First-principles data

compound & experiment & theory & phonon entropy at 50 K [J/(mol K)] & phonon entropy at 100 K [J/(mol K)] & phonon entropy at 200 K [J/(mol K)] & phonon entropy at 298 K [J/(mol K)] & phonon entropy at 600 K [J/(mol K)] & phonon entropy at 1000 K [J/(mol K)] \\
\hline
layered perovskite strontium orthotitanate (Sr2TiO4) & standard entropy 159 J/(mol K) (tetragonal, 298 K) & r2SCAN & 9.8 & 41.3 & 107.1 & 159.6 & 268.8 & 354.9 \\